{"compound": "LiIn2SbTe2", "space_group": "I-4m2", "system": "-0.75% biaxial strain in the (110) plane", "method": "PBEsol+D3(BJ)", "calculated direct band gap [eV]": 0.441}
{"compound": "Ca4Ag3Au", "space_group": "No. 25", "method": "r2SCAN meta-GGA", "bulk elastic modulus [GPa]": 42}
{"compound": "cubic Li(100) on top of cubic TiC(100)", "method": "r2SCAN+rVV10", "ideal work of separation (W_sep) [J/m^2]": 1.64, "shortest film–substrate distance [angstrom]": 2.04, "Φ(Li) − Φ(TiC) [eV]": -1.48}
{"compound": "P6/mmm SrAg5(0001) on R-3m Sb2Te3(0001)", "method": "r2SCAN+rVV10", "shortest film–substrate distance [angstrom]": 2.71, "interfacial dipole energy [eV]": -0.50}
{"compound": "Sr2GeTe2S2", "space_group": "No. 11", "method": "r2SCAN+SOC", "remark": "The undoped crystal's own electrons and holes change the coefficient by 10 μV/K or more up to 10¹⁸ per cm³ at 600 K and up to 10¹⁹ at 900 K, and the second set's often at heavier doping and lower temperature too. Those values hang on the gap, and on giving electrons and holes the same relaxation time. r2SCAN usually makes a gap too narrow. HSE06 gives these bands a gap of 0.99 eV", "thermoelectric power of the undoped crystal along its lowest-resistivity direction at 300 K [uV/K]": -803, "thermoelectric power of the undoped crystal along its lowest-resistivity direction at 600 K [uV/K]": -504, "thermoelectric power of the undoped crystal along its lowest-resistivity direction at 900 K [uV/K]": -401, "undoped Seebeck coefficient along the second-best conducting direction at 300 K [uV/K]": 646, "undoped Seebeck coefficient along the second-best conducting direction at 600 K [uV/K]": 346, "undoped Seebeck coefficient along the second-best conducting direction at 900 K [uV/K]": 244}
{"compound": "La2PtSi3", "space_group": "No. 191", "method": "r2SCAN meta-GGA", "elastic constant C11 [GPa]": 225, "elastic constant C12 [GPa]": 67.1, "elastic constant C13 [GPa]": 52.1, "elastic constant C33 [GPa]": 151, "elastic constant C44 [GPa]": 57.8}
{"compound": "NaAgAl2S4", "space_group": "No. 121", "method": "r2SCAN meta-GGA", "ΔE_hull [meV/atom]": 53, "atomisation energy per atom [eV atom⁻¹]": 3.98, "mass density [g cm⁻³]": 2.97}
{"compound": "TaFeIrZn", "space_group": "No. 216", "method": "r2SCAN meta-GGA", "optical absorption per unit volume of a small spherical particle in water between 400 and 700 nm [μm²/μm³]": 9.7, "optical absorption per unit volume of a small spherical particle in water between 700 and 1350 nm [μm²/μm³]": 5.7}
{"compound": "Sr3MgZn8", "space_group": "No. 160", "method": "r2SCAN meta-GGA", "L*": 89, "CIELAB a*": 0.00, "CIELAB b*": 0.00, "chroma C*": 0.00}
{"compound": "Ho2Pt2O7", "space_group": "Fd-3m", "method": "r2SCAN meta-GGA", "average volume per atom [Å3/atom]": 11.9}
{"compound": "Hg3TeSe2", "space_group": "Cc", "method": "r2SCAN+rVV10", "average volume per atom [Å3/atom]": 30.8}
{"compound": "amorphous (ZrO2)0.693(Ta2O5)0.307", "method": "r2SCAN+rVV10", "remark": "a learned potential made the glass", "harmonic lattice specific heat C_V at 100 K [J/(g K)]": 0.147, "harmonic lattice specific heat C_V at 150 K [J/(g K)]": 0.222, "harmonic lattice specific heat C_V at 200 K [J/(g K)]": 0.281, "harmonic lattice specific heat C_V at 250 K [J/(g K)]": 0.324, "harmonic lattice specific heat C_V at 300 K [J/(g K)]": 0.357, "harmonic lattice specific heat C_V at 400 K [J/(g K)]": 0.399}
{"compound": "Sr4GaRuO8", "space_group": "Cmmm", "method": "r2SCAN meta-GGA", "magnetization M [μB per atom]": 0.00}
{"compound": "NpCm2N4", "space_group": "No. 55", "method": "r2SCAN meta-GGA", "average volume per atom [Å3/atom]": 14.8}
{"compound": "In2STe2", "space_group": "P2/m", "method": "BEEF-vdW", "heat of formation [eV atom⁻¹]": -0.32}
{"compound": "V6CoRh", "space_group": "No. 200", "method": "r2SCAN meta-GGA", "average QTAIM atomic volume of V [Å3]": 11.1, "average QTAIM atomic volume of Co [Å3]": 16.4, "average QTAIM atomic volume of Rh [Å3]": 20.1}